DFT results

Q: What does DFT (r2SCAN) give for Cu3Al alloyed with Co at 5 of 18 Cu positions and Sn at 2 of 6 Al positions (remark: it fails the test of stability)?
A: The (V_compound − V_elements)/V_elements is -6.38 %, the Δ_fH is -0.0674 eV/atom and the reaction energy for formation from competing phases is 0.12 eV/atom.

Task: estimate the DFT (r2SCAN) result for AuIn2 with Fe on 1 of 7 Au sites and Ga on 1 of 14 In sites.
Answer: (V_compound − V_elements)/V_elements 0.630 %, Δ_fH -0.236 eV/atom and reaction energy for formation from competing phases 0.042 eV/atom

Q: What does DFT (r2SCAN) give for AuPb3 with zinc occupying 3 out of 8 gold sites (remark: it fails the test of stability)?
A: The (V_compound − V_elements)/V_elements is -0.0574 %, the Δ_fH is -0.00481 eV/atom and the reaction energy for formation from competing phases is 0.052 eV/atom.

Task: estimate the DFT (r2SCAN) result for solid Pd2Sb.
Answer: (V_compound − V_elements)/V_elements -14.1 %, Δ_fH -131.7 kJ/mol, reaction energy for formation from competing phases -0.39 kJ/mol, modulus of elasticity 115 GPa, incompressibility 137 GPa and polycrystalline shear modulus 42 GPa